First-principles data

Compound  Space group  Functional  Result
IrPt₂Zn₆  C2/m, No. 12  r²SCAN  mean Bader atomic volume of iridium 18.3 Å^3; mean Bader atomic volume of platinum 19.4 Å^3; mean Bader atomic volume of zinc 11.6 Å^3
Ra₆Ru₃O₁₂Cl₂  P-3m1, No. 164  r²SCAN  mean Bader atomic volume of radium 28.0 Å^3; mean Bader atomic volume of ruthenium 10.1 Å^3; mean Bader atomic volume of oxygen 14.0 Å^3; mean Bader atomic volume of chlorine 38.4 Å^3
Sr₂PtAu₃Ga₄  P-4m2, No. 115  r²SCAN  mean Bader atomic volume of strontium 18.6 Å^3; mean Bader atomic volume of platinum 25.3 Å^3; mean Bader atomic volume of gold 27.1 Å^3; mean Bader atomic volume of gallium 16.5 Å^3
La2MgAu4Al3  P-4m2  r²SCAN  mean Bader atomic volume of lanthanum 22.9 Å^3; mean Bader atomic volume of magnesium 6.4 Å^3; mean Bader atomic volume of gold 32.9 Å^3; mean Bader atomic volume of aluminum 9.9 Å^3
CmFeAsO  P4/nmm, No. 129  r²SCAN  average Bader volume of Cm 18.1 Å^3; mean Bader atomic volume of iron 13.0 Å^3; mean Bader atomic volume of arsenic 24.8 Å^3; mean Bader atomic volume of oxygen 12.1 Å^3
SrLa₂Mg  Immm, No. 71  r²SCAN  mean Bader atomic volume of strontium 25.2 Å^3; mean Bader atomic volume of lanthanum 43.1 Å^3; mean Bader atomic volume of magnesium 38.5 Å^3
Rh₃PtGe₄  Pm, No. 6  r²SCAN  mean Bader atomic volume of rhodium 16.5 Å^3; mean Bader atomic volume of platinum 19.2 Å^3; mean Bader atomic volume of germanium 13.6 Å^3
SrZn  Pm-3m, No. 221  r²SCAN  mean Bader atomic volume of strontium 22.1 Å^3; mean Bader atomic volume of zinc 36.5 Å^3
AgWSbO₆  P-31c, No. 163  r²SCAN  mean Bader atomic volume of silver 18.9 Å^3; mean Bader atomic volume of tungsten 8.8 Å^3; mean Bader atomic volume of antimony 9.2 Å^3; mean Bader atomic volume of oxygen 14.1 Å^3
Ca₈Rh₂Sn  C2/m, No. 12  r²SCAN  mean Bader atomic volume of calcium 18.5 Å^3; mean Bader atomic volume of rhodium 57.5 Å^3; mean Bader atomic volume of tin 66.4 Å^3
RhAu₅Zn₆  Immm, No. 71  r²SCAN  mean Bader atomic volume of rhodium 17.4 Å^3; mean Bader atomic volume of gold 19.6 Å^3; mean Bader atomic volume of zinc 11.1 Å^3
TlIn₂NpI₆  R3, No. 146  r2SCAN+U  mean Bader atomic volume of thallium 34.6 Å^3; mean Bader atomic volume of indium 34.2 Å^3; mean Bader atomic volume of neptunium 24.0 Å^3; mean Bader atomic volume of iodine 54.0 Å^3
K2HgCl2F2  Pbam  r²SCAN  mean Bader atomic volume of potassium 19.9 Å^3; mean Bader atomic volume of mercury 19.1 Å^3; mean Bader atomic volume of chlorine 30.4 Å^3; mean Bader atomic volume of fluorine 17.8 Å^3
K₄Tl₂S₅  P-1, No. 2  r2SCAN+rVV10  mean Bader atomic volume of potassium 22.4 Å^3; mean Bader atomic volume of thallium 24.0 Å^3; mean Bader atomic volume of sulfur 36.9 Å^3
Tl₃Cd₂I₇  Pbam, No. 55  r2SCAN+rVV10  mean Bader atomic volume of thallium 32.0 Å^3; mean Bader atomic volume of cadmium 21.4 Å^3; mean Bader atomic volume of iodine 45.2 Å^3
Nb₂RhAl₃  P6₃/mmc, No. 194  r²SCAN  mean Bader atomic volume of niobium 17.1 Å^3; mean Bader atomic volume of rhodium 27.3 Å^3; mean Bader atomic volume of aluminum 10.3 Å^3
SrYZn₂  P4/mmm, No. 123  r²SCAN  mean Bader atomic volume of strontium 21.6 Å^3; mean Bader atomic volume of yttrium 18.0 Å^3; mean Bader atomic volume of zinc 31.4 Å^3
K2Mn2US6  C2/m  r²SCAN  mean Bader atomic volume of potassium 21.7 Å^3; mean Bader atomic volume of manganese 11.1 Å^3; mean Bader atomic volume of uranium 18.2 Å^3; mean Bader atomic volume of sulfur 30.0 Å^3
Cu₅Au₄Al  P-1, No. 2  r²SCAN  mean Bader atomic volume of copper 11.6 Å^3; mean Bader atomic volume of gold 19.4 Å^3; mean Bader atomic volume of aluminum 6.7 Å^3
FrCoVF₆  C2/m, No. 12  r2SCAN+U  mean Bader atomic volume of francium 41.3 Å^3; mean Bader atomic volume of cobalt 9.1 Å^3; mean Bader atomic volume of vanadium 7.7 Å^3; mean Bader atomic volume of fluorine 14.4 Å^3
La₂Ni  C2/m, No. 12  r²SCAN  mean Bader atomic volume of lanthanum 30.3 Å^3; mean Bader atomic volume of nickel 24.0 Å^3
Rb₂K₃InPb₈  R-3m, No. 166  r²SCAN  mean Bader atomic volume of rubidium 32.1 Å^3; mean Bader atomic volume of potassium 26.2 Å^3; mean Bader atomic volume of indium 31.9 Å^3; mean Bader atomic volume of lead 46.6 Å^3
YFeRuSi₂  I-4m2, No. 119  r²SCAN  mean Bader atomic volume of yttrium 14.6 Å^3; mean Bader atomic volume of iron 12.9 Å^3; mean Bader atomic volume of ruthenium 19.7 Å^3; mean Bader atomic volume of silicon 16.3 Å^3
Ac₃AuO₆  P2/m, No. 10  r²SCAN  mean Bader atomic volume of gold 19.6 Å^3; mean Bader atomic volume of actinium 21.4 Å^3; mean Bader atomic volume of oxygen 14.4 Å^3